Computed values

compound  space group  experiment  functional  remark  E_form [eV/atom]
Be1 Hf1  Cmcm  -  SCAN  -  -0.07
La3 Ni1 Pt2 Sn3  P-62m  -  r²SCAN  -  -1.02
Ba1 Ga12 Zn6  R-3m  -  r²SCAN  -  -0.01
Hg5 S4 Se1  I4/mmm  -  AM05  -  0.01
C-type lanthanum sesquioxide  -  La2O3 (A-type, P-3m1): formation enthalpy -1794 kJ/mol  MACE-MPA-0 (a learned potential that was trained on PBE), at its own relaxed structure and not DFT's  -  -3.42
Fe1 Nb4 Si1  P4/mcc  -  r²SCAN  -  -0.26
H4 Mg2 Pd1  I4/mmm  -  HSE06  doubtful: it includes the strain energy of another functional's geometry  -0.26
BaRuZn2Ga  P4/mmm  -  r²SCAN  -  -0.34
Be1 F5 K3  I4/mcm  -  r²SCAN  -  -3.24
NaIn3As2Te2  P-4m2  -  optB86b-vdW  doubtful: it includes the strain energy of another functional's geometry  -0.34
Bi1 Sc1 Te3  R3m  -  r2SCAN+rVV10  -  -0.83
Cu1 In4 O8 Sc1  F-43m  -  PBEsol  -  -1.77